Calculated properties

PBEsol predicts that B₂C₂Ca [No. 127] has a magnetic moment per formula unit of 0.00 μB.
PBEsol gives B₃BeCo₃Ni [No. 11] a magnetic moment per formula unit of 0.00 μB.
r²SCAN predicts that Be₄Ni₅Si₂ [No. 164] has a magnetic moment per formula unit of 0.00 μB.
WC predicts that Fe₂Pd [No. 194] has a magnetic moment per formula unit of 5.87 μB.
r²SCAN gives HfAl [Pm-3m] a magnetic moment per formula unit of 0.00 μB.
r²SCAN gives spinel Al₂MgS₄ a magnetic moment per formula unit of 0.00 μB.
r²SCAN gives Cd₃GeLi₃Rh [No. 25] a magnetic moment per formula unit of 0.00 μB.
r²SCAN gives Cu₂O₅PtZr [No. 5] a magnetic moment per formula unit of 0.00 μB.
PBE gives AlFeLa₂O₆ [No. 123] (remark: another spin order may be lower) a magnetic moment per formula unit of 2.50 μB.
r²SCAN+U+rVV10 predicts that BaCl₈MoTl₂ [No. 10] has a magnetic moment per formula unit of 0.00 μB.
LDA predicts that NpC6 [P4/mmm] (remark: not the ground state) has a magnetic moment per formula unit of 0.00 μB.
HSE06 predicts that Y16C7SbS8 [P-1] has a magnetic moment per formula unit of 0.00 μB.
r²SCAN+rVV10 gives Sc3Ni2Ir [P4/mmm] a magnetic moment per formula unit of 0.00 μB.
r²SCAN+rVV10 gives HgCd5Te2Se4 [C2] a magnetic moment per formula unit of 0.00 μB.
r²SCAN gives O₆Pa₂Sr [No. 162] a magnetic moment per formula unit of 0.00 μB.
r²SCAN predicts that AgF₁₂KV₂ [No. 148] has a magnetic moment per formula unit of 0.00 μB.